| Crystal | Symmetry | Functional | Result |
|---|---|---|---|
| cobalt ruthenium selenide (CoRuSe$_{4}$) | P2$_{1}$/c | r²SCAN | mean Bader basin volume (Co) 11.2 Å³; mean Bader basin volume (Ru) 15.3 Å³; mean Bader basin volume (Se) 19.6 Å³ |
| Co2FeGa | P4/mmm | r²SCAN | site moments (Co) 1.32 μB; site moments (Fe) 2.98 μB; site moments (Ga) -0.08 μB |